ZrTa2C2 (Immm) | RPBE | energy of hydrogen adsorption with the revised Perdew–Burke–Ernzerhof (RPBE) functional: -0.79 eV